Calculated properties

## C30H28N2O4S4 (P-1)
r2SCAN+rVV10 results
volume of the conventional unit cell (Z = 1): 666.4 Å³

## La2CoSb4 (P-4m2)
r2SCAN+rVV10 results
volume of the conventional unit cell: 193.5 Å³
number of atoms in the cell: 7
volume per atom: 27.64 Å³

## CdZn2SSe2 (P3m1)
SevenNet-0 (machine-learned potential) results
volume of the conventional unit cell (6 atoms): 146.6 Å³

## Ge4C (Imma)
PET-MAD-S 1.6 (machine-learned potential) results
volume of the conventional unit cell (Z = 4): 371.5 Å³

## Pt5Mg (P4/mmm)
EAM (force field) results
volume of the conventional unit cell (6 atoms): 95.38 Å³

## FeGe3Se2Te2 (Cm)
GGA-PBEsol results
remark: not the ground state
volume of the conventional unit cell (16 atoms): 351.8 Å³
volume per atom: 21.99 Å³

## AgZr2 (Cmcm)
GGA-PBE results
volume of the conventional unit cell: 252.3 Å³
number of atoms in the cell: 12

## Mn3Co2PtNi2 (Fmm2)
GGA-PBEsol results
remark: doubtful
volume of the conventional unit cell: 366.6 Å³
number of formula units Z: 4
volume per atom: 11.46 Å³

## Pd3P2S8 (P-3m1)
GGA-PBEsol results
volume of the conventional unit cell: 303.0 Å³
number of formula units Z: 1
volume per atom: 23.31 Å³

## LuReC2 (Pnma)
r²SCAN results
volume of the conventional unit cell: 192.5 Å³
number of atoms in the cell: 16

## CsNi3In5 (P6/mmm)
r2SCAN+rVV10 results
volume of the conventional unit cell (9 atoms): 228.9 Å³

## Pt2AgB (P6_3/mmc)
r²SCAN results
volume of the conventional unit cell: 111.0 Å³
number of formula units Z: 2

## Ti2Ag3 (Cmcm)
r²SCAN results
volume of the conventional unit cell (Z = 4): 340.8 Å³
volume per atom: 17.04 Å³

## Pt5Pd (P4/mmm)
PET-OMat-S (machine-learned potential) results
volume of the conventional unit cell (6 atoms): 93.31 Å³

## Ni2Pd5Cu4Au (P4/mmm)
GGA-PBEsol results
volume of the conventional unit cell: 157.0 Å³
number of formula units Z: 1

## MnGaAl2 (I4/mmm)
HISS results
remark: doubtful
volume of the conventional unit cell (Z = 2): 129.1 Å³
volume per atom: 16.13 Å³

## LuSbS3 (P2_1/m)
r2SCAN+D4 results
volume of the conventional unit cell: 245.8 Å³
number of atoms in the cell: 10

## K2PtSeS (C2/c)
rev-vdW-DF2 results
volume of the conventional unit cell: 513.0 Å³
number of atoms in the cell: 20
volume per atom: 25.65 Å³

## BaCaZn3 (Cmcm)
r²SCAN results
volume of the conventional unit cell: 551.4 Å³
number of formula units Z: 4

## C14H14B2N2O12Pt (P-1)
r2SCAN+D3(BJ) results
volume of the conventional unit cell: 435.3 Å³
number of atoms in the cell: 45

## W4S3Se5 (Pm)
r2SCAN+D3(BJ) results
volume of the conventional unit cell: 234.5 Å³
number of formula units Z: 1
volume per atom: 19.54 Å³

## CoAl2 (Fm-3m)
HSE results
volume of the conventional unit cell (Z = 4): 174.7 Å³

## Ga2Ge2O7 (C2/c)
r²SCAN results
volume of the conventional unit cell: 531.5 Å³
number of formula units Z: 4

## Fe3Co4Sn2 (P-3m1)
SevenNet-l3i5 (machine-learned potential) results
volume of the conventional unit cell (Z = 1): 119.1 Å³
volume per atom: 13.23 Å³

## fluorite-type Al2Cu (Fm-3m)
PET-OMat-S (machine-learned potential) results
volume of the conventional unit cell (Z = 4): 192.3 Å³

## Eu9MgB20O41S2 (P6_3/m)
PBEsol, at 300 K with vibrations, on the crystal relaxed again in that results
volume of the conventional unit cell: 1486 Å³
number of atoms in the cell: 146

## BeFeSiO4 (R3)
r2SCAN+U results
volume of the conventional unit cell (hexagonal axes, 126 atoms): 1351 Å³
volume per atom: 10.72 Å³

## HgBiSb (Cm)
r2SCAN+rVV10 results
volume of the conventional unit cell (12 atoms): 362.3 Å³

## MnV3O5 (P2_1/m)
r2SCAN+U results
volume of the conventional unit cell (18 atoms): 181.4 Å³
volume per atom: 10.08 Å³

## C3H6MoN2O6 (P2_1/m)
r2SCAN+rVV10 results
volume of the conventional unit cell (Z = 2): 372.4 Å³
volume per atom: 10.35 Å³

## CsBrF (I4/mmm)
GGA-PBEsol results
volume of the conventional unit cell: 357.6 Å³
number of atoms in the cell: 12
volume per atom: 29.80 Å³

## Li3Rh2Zn4 (P-3m1)
BEEF-vdW results
volume of the conventional unit cell: 127.3 Å³
number of formula units Z: 1